Calculated properties

compound & symmetry & case & theory & remark & result \\
\hline
In$_{2}$Rb & Imma & - & HSE06 & - & lowest Γ-point phonon frequency excluding acoustic modes (imaginary reported as negative) 47.45 cm-1 \\
Sc4PAsBi2 & P2/m & +1.8% shear strain between [010] and [001] & PBEsol & - & lowest Γ-point phonon frequency excluding acoustic modes (imaginary reported as negative) 64.62 cm-1 \\
Pd$_{2}$W & Immm & +2% (001) biaxial strain & PET-MAD-S 1.6 (machine-learned potential) & - & lowest Γ-point phonon frequency excluding acoustic modes (imaginary reported as negative) 103.7 cm-1 \\
antifluorite magnesium silicide & - & under uniaxial strain of +2.4% in the [001] direction & PET-OMAD-S (machine-learned potential) & - & lowest Γ-point phonon frequency excluding acoustic modes (imaginary reported as negative) 235.1 cm-1 \\
GaPd$_{2}$Mg & P4/mmm & - & PBEsol & - & lowest Γ-point phonon frequency excluding acoustic modes (imaginary reported as negative) 117.4 cm-1 \\
AlBNP & P3m1 & - & PBEsol & - & lowest Γ-point phonon frequency excluding acoustic modes (imaginary reported as negative) 178.1 cm-1; lattice thermal conductivity at 300 K, averaged over x, y and z 195.8 W/m-K; κ$_{L}$ perpendicular to c at 300 K 231.9 W/m-K; lattice thermal conductivity parallel to c (300 K) 123.5 W/m-K; average κ$_{L}$ at 300 K (isotopically pure) 200.1 W/m-K \\
TiTa$_{2}$Si$_{2}$C$_{5}$ & P3m1 & -1.5% (11-20) biaxial strain & PET-OMAD-S (machine-learned potential) & - & lowest Γ-point phonon frequency excluding acoustic modes (imaginary reported as negative) 62.06 cm-1 \\
Sn$_{2}$MoHfS$_{8}$ & C2/m & -0.75% (010) biaxial strain & PET-OMat-S (machine-learned potential) & - & lowest Γ-point phonon frequency excluding acoustic modes (imaginary reported as negative) -25.15 cm-1 \\
KCsO$_{2}$Cl & Cm & using the CsRbO$_{2}$Cl cell parameters & r2SCAN & - & lowest Γ-point phonon frequency excluding acoustic modes (imaginary reported as negative) 43.16 cm-1 \\
Hg$_{4}$Mg$_{2}$Se$_{5}$S & Cm & +1.5% biaxial strain parallel to (100), zero out-of-plane strain & PBEsol & - & lowest Γ-point phonon frequency excluding acoustic modes (imaginary reported as negative) 25.18 cm-1 \\
ordered Cd$_{0.75}$Hg$_{0.25}$Se & I-42m & - & LDA & - & lowest Γ-point phonon frequency excluding acoustic modes (imaginary reported as negative) 32.06 cm-1 \\
LaTeO & I4/mmm & - & r2SCAN & - & lowest Γ-point phonon frequency excluding acoustic modes (imaginary reported as negative) 48.34 cm-1; lattice thermal conductivity at 300 K, averaged over x, y and z 5.864 W/m-K; κ$_{L}$ perpendicular to c at 300 K 7.652 W/m-K; lattice thermal conductivity parallel to c (300 K) 2.286 W/m-K; average κ$_{L}$ at 300 K (isotopically pure) 5.964 W/m-K \\
Ni$_{3}$Ru$_{3}$MoTi & P4mm & - & PET-OMat-S (machine-learned potential) & - & lowest Γ-point phonon frequency excluding acoustic modes (imaginary reported as negative) 128.5 cm-1 \\
2H-TaS2 & P63/mmc & +1.5% biaxial strain in the (0001) plane & HSE06+D3(BJ) & - & lowest Γ-point phonon frequency excluding acoustic modes (imaginary reported as negative) 34.70 cm-1 \\
AuTa & P4/nmm & under uniaxial strain of +1.2% in the [100] direction & HSE06 & - & lowest Γ-point phonon frequency excluding acoustic modes (imaginary reported as negative) 46.44 cm-1 \\
bismuth(III) phosphate & Cmcm & P = 6 GPa & r2SCAN & - & lowest Γ-point phonon frequency excluding acoustic modes (imaginary reported as negative) -30.78 cm-1; mean clamped-ion dielectric constant 4.024; orientationally averaged refractive index in the long-wavelength limit 2.006 \\
ThSi2-type YSi2 & I41/amd & +1.5% uniaxial strain along [100] & r2SCAN & - & lowest Γ-point phonon frequency excluding acoustic modes (imaginary reported as negative) 105.5 cm-1 \\
ZrInTe & P4/nmm & - & MACE-MPA-0 (machine-learned potential) & doubtful: it relaxed to a cell whose proportions differ from the given one's by over 8% & lowest Γ-point phonon frequency excluding acoustic modes (imaginary reported as negative) 56.06 cm-1 \\
Cd4MgZnSe5Te & Cm & -3% biaxial strain in the (001) plane, other dimensions held & r2SCAN & - & lowest Γ-point phonon frequency excluding acoustic modes (imaginary reported as negative) 25.46 cm-1 \\
SnCdNaTlS$_{4}$ & I-4 & - & vdW-DF-cx & doubtful: it relaxed to a cell whose proportions differ from the given one's by over 8% & lowest Γ-point phonon frequency excluding acoustic modes (imaginary reported as negative) -35.23 cm-1 \\
LiSr2NTe & P4/mmm & - & PBEsol & - & lowest Γ-point phonon frequency excluding acoustic modes (imaginary reported as negative) 79.94 cm-1 \\
AlCoIrTi & F-43m & - & PET-OMat-S (machine-learned potential) & - & lowest Γ-point phonon frequency excluding acoustic modes (imaginary reported as negative) 176.3 cm-1 \\
LiMgPdSn-type GaCoFeCr & - & - & PBEsol & doubtful & lowest Γ-point phonon frequency excluding acoustic modes (imaginary reported as negative) 200.3 cm-1 \\
AlNi$_{6}$Ta & P4/mmm & - & PBEsol & - & lowest Γ-point phonon frequency excluding acoustic modes (imaginary reported as negative) 144.5 cm-1 \\